Computed values

crystal; symmetry; case; functional; remark; computed band gap [eV]
Fe1 Rh1 Zr4; I422, No. 97; -; HSE06 hybrid DFT; -; 0.00
Ag7 Hg1 Nb7 O24 Zr1; R3, No. 146; -; r2SCANh; -; 3.09
S2 Sm1 Tl1; R-3m, No. 166; -; GW (G0W0 from r2SCAN); 4f levels left out; 2.75
Br1 Nd1 O3 Te1; P4/nmm, No. 129; -; HSE06 hybrid DFT; 4f levels left out; 1.07
Au1 I4 Li1; P2_1/c, No. 14; -; r2SCAN+rVV10; -; 0.75
Nb1 O4 V1; I-4m2, No. 119; -; LAK; -; 0.00
Ce2ThO6; Immm; -; HSE06 hybrid DFT; -; 3.46
Al1 F6 Y1; Fm-3m, No. 225; under biaxial strain of +3% in the (001) plane; HISS; -; 10.36
CH4N2Te; P2_1/c, No. 14; -; HSE06+D3(BJ); -; 4.01
Cs2Pa2S5; Cmce; -; HSE06 hybrid DFT; -; 0.73
Ag1 Na1 Rb2 S4 Ti1; C222, No. 21; -; DD-r2SCANH; -; 3.87
As2 Mg1 Na2 Zn1; P-4m2, No. 115; -; LMBJ; -; 1.75
Al1 Co1 Li1 V1; F-43m, No. 216; under biaxial strain of +2.4% in the (001) plane; r2SCAN meta-GGA; -; 0.36
TiO2(HF)·H2O; P-1; -; HSE06 hybrid DFT; -; 4.69
In2 Te1; Cmcm, No. 63; ε_biax = +2% in the (100) plane, all other strains zero; HISS+SOC; -; 0.00
Au7Cu2; P-62m; -; HSE06 hybrid DFT; -; 0.00
C10H10Cl2CdN6O2; P-1; +2.4% biaxial strain in the (001) plane; r2SCANh; -; 3.72
Pd1 Pu2 S4 Tl1; Cmcm, No. 63; -; r2SCAN meta-GGA; -; 0.00
As1 Bi3 Te3; P2_1/m, No. 11; (010) facet, film thickness 8.6 Å; DFT-LDA; doubtful: the gap is so narrow that the bands may be crossed or inverted; 0.04
Ca1 Sn1 Sr1; F-43m, No. 216; (110) facet, film thickness 13.6 Å; HSEsol; -; 0.66
O6 Ru1 Sr1 Te1; P312, No. 149; -; r2SCAN meta-GGA; -; 0.51
O8 Rb3 V2 Yb1; P-3m1, No. 164; -; HSE06 hybrid DFT; -; 4.74
Na1 Se4 Y3; Cmmm, No. 65; -; HSE06 hybrid DFT; -; 0.00
Br2 Cu2 S1; C2/m, No. 12; -; HSE06 hybrid DFT; -; 0.00